{"formula": "C15 ZrFe2", "sg": "Fd-3m", "xc": "PBEsol", "unit cell volume (24 atoms) [Å³]": 331.2}
{"formula": "Ba2AuAg3Ge4", "sg": "P-4m2", "xc": "PET-OMat-S (machine-learned potential)", "unit cell volume [Å³]": 237.6, "number of atoms in the cell": 10}
{"formula": "W2MoS5Se", "sg": "Cm", "xc": "PBE+D3(BJ)", "unit cell volume [Å³]": 319.8, "number of formula units Z": 2}
{"formula": "Li2MnFeV2O8", "sg": "C2/m", "xc": "MACE-MPA-0 (machine-learned potential)", "unit cell volume [Å³]": 333.5, "number of atoms in the cell": 28}
{"formula": "CaInGaTe₂S₂", "sg": "P1", "xc": "PET-MAD-S 1.6 (machine-learned potential)", "unit cell volume (Z = 1) [Å³]": 208.3}
{"formula": "Ba2HgGa2O6", "sg": "R-3m", "xc": "SevenNet-0 (machine-learned potential)", "unit cell volume (hexagonal axes) [Å³]": 589.5, "number of atoms in the cell": 33}
{"formula": "TiNbMn2Ga", "sg": "I4mm", "xc": "r²SCAN", "unit cell volume (10 atoms) [Å³]": 144.7, "volume per atom [Å³]": 14.47}
{"formula": "Nb₄W₅", "sg": "I4/mmm", "xc": "r²SCAN", "unit cell volume [Å³]": 300.4, "number of formula units Z": 2}
{"formula": "Ti3NbC2N2", "sg": "R3m", "xc": "PET-MAD-S 1.6 (machine-learned potential)", "unit cell volume (hexagonal axes) [Å³]": 244.7, "number of formula units Z": 3, "volume per atom [Å³]": 10.20}
{"formula": "UO2F2", "sg": "R-3m", "xc": "r²SCAN+rVV10+SOC", "unit cell volume (hexagonal axes, 15 atoms) [Å³]": 229.5}
{"formula": "TiWCoNi", "sg": "Pmmm", "xc": "optPBE-vdW", "unit cell volume [Å³]": 52.88, "number of formula units Z": 1, "volume per atom [Å³]": 13.22}
{"formula": "WS3", "sg": "P6/mmm", "xc": "PBE", "unit cell volume [Å³]": 336.3, "number of atoms in the cell": 12}
{"formula": "CdCaTe₂", "sg": "P4/mmm", "xc": "HSE06", "unit cell volume [Å³]": 122.0, "number of formula units Z": 1, "volume per atom [Å³]": 30.49}
{"formula": "ZrAgZnC₂", "sg": "I4̄m2", "xc": "PBEsol", "unit cell volume (10 atoms) [Å³]": 185.5}
{"formula": "Ni₂GaS₃", "sg": "Cc", "xc": "r²SCAN", "unit cell volume [Å³]": 407.1, "number of atoms in the cell": 24, "volume per atom [Å³]": 16.96}
{"formula": "HfZrSiGeO₈", "sg": "Cm", "xc": "MACE-MPA-0 (machine-learned potential)", "unit cell volume [Å³]": 290.5, "number of atoms in the cell": 24}
{"formula": "LaCo2Ge2", "sg": "I4/mmm", "xc": "PBE", "unit cell volume [Å³]": 172.7, "number of atoms in the cell": 10}
{"formula": "FeCoNi", "sg": "P3m1", "xc": "MACE-MPA-0 (machine-learned potential)", "unit cell volume (Z = 1) [Å³]": 33.94}
{"formula": "Sc₂Pd₃Cu", "sg": "P3̄m1", "xc": "r²SCAN", "unit cell volume [Å³]": 193.9, "number of formula units Z": 2}
{"formula": "wurtzite InAs", "sg": "P63mc", "xc": "LDA", "unit cell volume (Z = 2) [Å³]": 111.3}
{"formula": "Hg₂SeTe", "sg": "P3m1", "xc": "Stillinger-Weber (force field)", "unit cell volume [Å³]": 123.4, "number of formula units Z": 1}
{"formula": "rock salt lead monotelluride", "xc": "MACE-MPA-0 (machine-learned potential)", "unit cell volume (Z = 4) [Å³]": 283.0}
{"formula": "InGeScTe3", "sg": "C2", "xc": "r²SCAN+rVV10", "unit cell volume (12 atoms) [Å³]": 343.9}
{"formula": "Sr2BeO3", "sg": "C2/c", "xc": "r²SCAN", "unit cell volume [Å³]": 352.6, "number of atoms in the cell": 24}
{"formula": "Pb3Hg2SeTe4", "sg": "R-3m", "xc": "MACE-MPA-0 (machine-learned potential)", "unit cell volume (hexagonal axes, 30 atoms) [Å³]": 950.6, "volume per atom [Å³]": 31.69}
{"formula": "Sr₂InTaO₆", "sg": "P4/mmm", "xc": "r²SCAN", "unit cell volume (Z = 1) [Å³]": 138.0}
{"formula": "Na₃Cl₂Br", "sg": "I4/mmm", "xc": "PET-OMat-S (machine-learned potential)", "unit cell volume [Å³]": 296.0, "number of atoms in the cell": 12}
{"formula": "AgCuF₂", "sg": "P4/mmm", "xc": "optB88-vdW", "unit cell volume (4 atoms) [Å³]": 55.93}
{"formula": "YInSTe", "sg": "R3m", "xc": "HSE06", "unit cell volume (hexagonal axes, 12 atoms) [Å³]": 369.8}
{"formula": "C54-titanium disilicide", "xc": "PBEsol", "unit cell volume (24 atoms) [Å³]": 331.0, "volume per atom [Å³]": 13.79}
{"formula": "fcc Ir", "sg": "Fm-3m", "xc": "MACE-MPA-0 (machine-learned potential)", "unit cell volume [Å³]": 57.37, "number of atoms in the cell": 4}
{"formula": "zinc blende boron monophosphide", "sg": "F4̄3m", "xc": "HSE06", "unit cell volume [Å³]": 92.58, "number of atoms in the cell": 8}